Computed values

Formula; Case; Functional; Curie temperature from exchange parameters fitted to energies of magnetic configurations [K]
breathing pyrochlore LiInCr4S8; transition: Curie; r2SCAN fit to orders, Monte Carlo; 82